Na<sub>3</sub>V<sub>5</sub>O<sub>14</sub> (space group P31m) / DFT-r2SCAN / unit cell volume: 307.6 Å³ / number of formula units Z: 1